monoclinic S4 Sn3 Sr1 (space group Pm, no. 6)
functional: hybrid DFT (HSE06)
unit cell volume: 203.4 Å³
number of atoms in the cell: 8

CaNaAuGeS4 (space group C2)
functional: DFT (r2SCAN)
unit cell volume: 375.9 Å³
number of atoms in the cell: 16
volume per atom: 23.49 Å³

Sc2SbSe (space group R-3m)
functional: WC
cell volume (hexagonal axes): 264.4 Å³
number of formula units Z: 3

Fe2P-type Pt2Ge
functional: PET-OMAD-S (machine-learned potential)
unit cell volume (9 atoms): 136.6 Å³

Mg4CdTe5 (space group I-4)
functional: r²SCAN+rVV10
conventional cell volume (20 atoms): 672.2 Å³

hexagonal titanium nitride (space group P-6m2, no. 187)
functional: SCAN+rVV10
unit cell volume (Z = 1): 19.51 Å³
volume per atom: 9.757 Å³

orthorhombic gallium vanadate (space group Cmmm, no. 65)
functional: DFT (PBE)
unit cell volume: 122.8 Å³
number of atoms in the cell: 12

trigonal O6 Sc2 Sr1 Zr1 (space group P-3m1, no. 164)
functional: DFT (r2SCAN)
cell volume (10 atoms): 136.4 Å³
volume per atom: 13.64 Å³

monoclinic Br2 Cl6 Hf1 I4 Mo6 S14 (space group C2/m, no. 12)
functional: r²SCAN+D4
cell volume: 1839 Å³
number of formula units Z: 2

trigonal Sc1 Te2 V1 (space group P-3m1, no. 164)
functional: r²SCAN+rVV10
volume of the conventional unit cell (Z = 1): 95.96 Å³
volume per atom: 23.99 Å³

monoclinic S1 Se5 Sn1 Ti2 (space group Cm, no. 8)
functional: r²SCAN+D3(BJ)
volume of the conventional unit cell: 416.8 Å³
number of formula units Z: 2
volume per atom: 23.16 Å³

Rb2HfI6 (space group P21/c)
functional: r²SCAN+rVV10
unit cell volume (Z = 2): 752.6 Å³

rhombohedral Ca1 Cs1 N3 O6 (space group R3, no. 146)
functional: r²SCAN+D4
unit-cell volume (hexagonal axes, 33 atoms): 500.2 Å³

wurtzite InSb (space group P63mc)
functional: RPBE+D3
cell volume (4 atoms): 142.3 Å³

cubic C1 Ga2 V4 (space group Fd-3m, no. 227)
functional: DFT (r2SCAN)
cell volume V: 1384 Å³
number of formula units Z: 16

tetragonal Ag1 La1 Si1 (space group I41md, no. 109)
functional: r²SCAN+rVV10
conventional cell volume (12 atoms): 282.7 Å³